First-principles data

| compound | symmetry | theory | bulk/shear modulus ratio | longitudinal sound velocity [km s⁻¹] | transverse wave speed c_T [km s⁻¹] | average sound speed v_avg [km s⁻¹] | T_Debye [K] | κ_L,min [W m⁻¹ K⁻¹] |
|---|---|---|---|---|---|---|---|---|
| Al1 In1 S4 Zn1 | I4̄, tetragonal | DFT (r2SCAN) | 1.75 | 4.76 | 2.71 | 3.01 | 318 | 0.71 |